{"compound": "K₂Ca(TeO₃)₂", "space_group": "R3̄m", "method": "r2SCAN", "energy above hull (E_hull) [meV per atom]": 32, "cohesive energy of the solid [eV per atom]": 4.14, "mass density [g/cm³]": 3.85, "formation energy with SOC [eV per atom]": -1.822}
{"compound": "CuRhF₅", "space_group": "C2/c", "method": "r²SCAN+rVV10", "energy above hull (E_hull) [meV per atom]": 135, "cohesive energy of the solid [eV per atom]": 3.76, "mass density [g/cm³]": 4.99}
{"compound": "Fr₂P₂S₆", "space_group": "Immm", "method": "r²SCAN+rVV10", "energy above hull (E_hull) [meV per atom]": 0.0, "mass density [g/cm³]": 3.75, "formation energy with SOC [eV per atom]": -0.820}
{"compound": "NaCa₂TcH₆", "space_group": "Fm3̄m", "method": "r2SCAN", "energy above hull (E_hull) [meV per atom]": 0.0, "cohesive energy of the solid [eV per atom]": 3.08, "mass density [g/cm³]": 3.20}